formula, space group, functional, remark, result
HfIrCuAl, "F-43m, cubic", MS0, -, unit cell volume 240.0 Å³; number of formula units Z 4; volume per atom 15.00 Å³
Au2MoO4, "I4_1/amd, tetragonal", GGA-PBE, -, unit cell volume (28 atoms) 593.3 Å³
CuZr, "Cm, monoclinic", EAM (force field), doubtful: it relaxed to a cell whose proportions differ from the given one's by over 8%, unit cell volume (Z = 8) 291.0 Å³
HfPd, "P4/nmm, tetragonal", PET-OMat-S (machine-learned potential), -, unit cell volume (4 atoms) 73.78 Å³
Hf2ZrNbO8, Cmmm, GGA-PBEsol, -, unit cell volume 295.1 Å³; number of formula units Z 2
Cd4Hg2Se2TeS3, "C2, monoclinic", HSE, -, unit cell volume (24 atoms) 678.9 Å³
ZrNbCN, "R3m, rhombohedral", PET-MAD-S 1.6 (machine-learned potential), -, "unit cell volume (hexagonal axes, 12 atoms) 141.8 Å³"
Hf7Rh2B11, "Pmmm, orthorhombic", r²SCAN, -, unit cell volume 887.2 Å³; number of atoms in the cell 80
Pb2EuSbO6, R-3, r²SCAN, -, "unit cell volume (hexagonal axes, 30 atoms) 444.9 Å³"
Mg2Cd4S4TeSe, "Cm, monoclinic", PBE0-1/3, -, unit cell volume (Z = 2) 632.6 Å³
Cd3HgSTe3, "P3m1, trigonal", PET-OMat-S (machine-learned potential), -, unit cell volume 270.5 Å³; number of formula units Z 1; volume per atom 33.81 Å³
B2 YRh, Pm-3m, GGA-PBEsol, -, unit cell volume (Z = 1) 38.72 Å³